First-principles data

r2SCAN gives ZrRhPtIn in F-43m an interband ε2 (3 eV) of 19 and an interband ε2 (5 eV) of 10.
r2SCAN gives Ca3Au5 in P-62m a states at Fermi level with spin-orbit coupling of 0.31 per eV per atom.
PET-MAD-S 1.6 (machine-learned potential) gives KLiCdSe₂ in #156 a lowest optical phonon at the zone centre (negative if imaginary) of 64.76 cm⁻¹, a mean lattice thermal conductivity at 300 K of 2.107 W/(m K), a lattice thermal conductivity across the c axis at 300 K of 2.552 W/(m K), a lattice thermal conductivity along the c axis at 300 K of 1.217 W/(m K) and a mean lattice thermal conductivity at 300 K with a single isotope of each element of 2.135 W/(m K).
r2SCAN gives Sm3CuSiS7 in P63 a mean on site force constant (Sm) of 120 N/m, a mean on site force constant (Cu) of 106 N/m, a mean on site force constant (Si) of 310 N/m and a mean on site force constant (S) of 140 N/m.
r2SCAN+rVV10 predicts that Fm3̄m Co (111) on a Fm3̄m Cu (111) substrate has a work of separation of 4.17 J/m², a shortest distance across of 2.52 Å and a contact potential of 0.169 eV.
r2SCAN predicts that NbFeSi₂ in #55 has a net magnetic moment of 0.0 μB per atom.
r2SCAN+rVV10 predicts that P3̄m1 Sb₂Te (0001) on a Cmcm V₂B₃ (111) substrate has a work of separation of 1.23 J/m², a shortest distance across of 2.26 Å and a contact potential of -0.70 eV.
r2SCAN predicts that Zr2Si in Pnma has a largest spin moment within a sphere of 0.19 μB, a mean spin splitting in the top 1 eV of filled states of 0.032 eV, a mean spin splitting in the bottom 1 eV of empty states of 0.042 eV, a largest spin polarisation of a current of 8 % and a best other order less best altermagnet of -1.7 meV per magnetic atom.
r2SCAN gives UNi₄Al in #216 a permittivity at 633 nm (ε1) of 3.2 and a permittivity at 633 nm (ε2) of 23.
r2SCAN gives Mg₈NiIn₅ in #82 a density of 4.36 g/cm³.
r2SCAN+U gives Bi₃V₁₆O₃₂ in #1 a mean Bader basin volume (Bi) of 24.3 Å³, a mean Bader basin volume (V) of 7.3 Å³ and a mean Bader basin volume (O) of 12.3 Å³.
r2SCAN predicts that Tl₂Ra₃O₅Cl₂ in #139 has a nearest neighbours (Tl–O) of 2.17 Å, a nearest neighbours (Ra–O) of 2.82 Å and a nearest neighbours (Tl–Cl) of 3.19 Å.
r2SCAN predicts that Sc₂Zr₅O₁₃ in #146 (remark: signs depend on the cell's orientation) has a piezoelectric stress coefficient (e11) of 0.04 C/m², a piezoelectric stress coefficient (e14) of 0.07 C/m², a piezoelectric stress coefficient (e15) of 0.07 C/m², a piezoelectric stress coefficient (e22) of -0.01 C/m², a piezoelectric stress coefficient (e31) of 0.22 C/m² and a piezoelectric stress coefficient (e33) of 0.73 C/m².
LAK gives zincochromite (zinc chromite) a calculated least direct gap of 3.01 eV.
HISS predicts that the Sr_Sc defect (site 1 of 3) in Sc₃GaAl₄N₈ in #8 (1 in 6) has a calculated widest gap near the Fermi level of 2.319 eV, a calculated gap between filled and empty levels of 2.319 eV, a net spin moment of the cell of 1 μB and a largest spin moment on one atom of 0.639 μB.
r2SCAN gives MnZn₂Ga in #139 an interband ε2 (3 eV) of 17 and an interband ε2 (5 eV) of 8.7.